Calculated properties

SOGGA predicts that Sn4SiGe3 (Cm) has a unit cell volume (16 atoms) of 444.2 Å³.
r²SCAN predicts that BiI3O9 (P2_1/c) has a cell volume V of 815.9 Å³ and a number of formula units Z of 4.
r²SCAN gives Ga3Pd2RhSc3 (P-62m) a unit cell volume (Z = 1) of 152.2 Å³.
r²SCAN predicts that Ru4Ba3O16 (P-4) has a cell volume of 399.1 Å³ and a number of formula units Z of 1.
PBEsol gives Mo3WO12 (Cm) a unit cell volume of 447.1 Å³, a number of atoms in the cell of 32 and a volume per atom of 13.97 Å³.
PBEsol gives Ag3Cd (P-6m2) a volume of the unit cell (Z = 1) of 69.70 Å³ and a volume per atom of 17.42 Å³.
CHGNet 0.3.0 (machine-learned potential) predicts that cubic SrMoO3 (Pm-3m) has a unit cell volume (Z = 1) of 67.98 Å³ and a volume per atom of 13.60 Å³.
r2SCAN+rVV10 gives Sn4YCsS10 (P-1) a conventional cell volume (Z = 2) of 873.3 Å³ and a volume per atom of 27.29 Å³.